First-principles data

| Crystal | Symmetry | Method | Photon energy at which the direct absorption coefficient reaches 1 μm⁻¹ [eV] | Computed absorption onset energy minus bandgap [eV] | Photon energy at which the direct absorption coefficient reaches 10 μm⁻¹ [eV] | Linear absorption coefficient (direct transitions, 589 nm) [per μm] | Maximum theoretical PV efficiency for a 0.5-micrometer-thick absorber (direct absorption only) [%] |
|---|---|---|---|---|---|---|---|
| C12H11N5O | P21 | r2SCAN+rVV10 shifted to the HSE06 gap | 3.40 | 0.02 | 3.40 | 0.00 | 1.7 |
| ZnAgPS4 | I-4 | r2SCAN shifted to the HSE06 gap | 3.76 | 0.20 | 4.24 | 0.00 | 0.4 |